## Ti3WN6 [P2/m]
r²SCAN results
ρ_calc: 5.83 g/cm^3
cohesive energy of the solid: 6.33 eV/atom
electronic DOS g(EF): 0.25 per eV per atom

## BaCd [Pm-3m]
r²SCAN results
ρ_calc: 5.45 g/cm^3
energy relative to the most stable decomposition products: -24 meV per atom
cohesive energy of the solid: 1.90 eV/atom
electronic DOS g(EF): 0.71 per eV per atom

## GeAs2S5 [P2/c]
r2SCAN+rVV10 results
ρ_calc: 3.31 g/cm^3
energy relative to the most stable decomposition products: 36 meV per atom
cohesive energy of the solid: 3.42 eV/atom

## amorphous Sb21Se60Te19
r2SCAN+rVV10 results
volumetric mass density: 5.170 g/cm^3
Young's modulus E: 17.938 GPa
mean bond distance: 2.621 Å
energy of formation: -0.043 eV/atom

## Sn5Se8 [R-3m]
r2SCAN+rVV10 results
ρ_calc: 5.74 g/cm^3
energy relative to the most stable decomposition products: 47 meV per atom
cohesive energy of the solid: 3.40 eV/atom
electronic DOS g(EF): 0.32 per eV per atom

## CdBeO2 [P2_1/c]
r²SCAN results
ρ_calc: 6.30 g/cm^3
energy relative to the most stable decomposition products: 41 meV per atom
cohesive energy of the solid: 4.71 eV/atom

## CeCoPN [P4/nmm]
r2SCAN+rVV10 results
ρ_calc: 6.71 g/cm^3
cohesive energy of the solid: 5.64 eV/atom
electronic DOS g(EF): 0.307 per eV per atom

## TaMnPd6 [P4/mmm]
PBEsol results
ρ_calc: 12.39 g/cm^3
average nearest-neighbour interatomic distance: 2.735 Å
a-axis length: 5.501 Å
c: 3.872 Å
average of the 12 shortest interatomic distances from the Pd site: 2.746 Å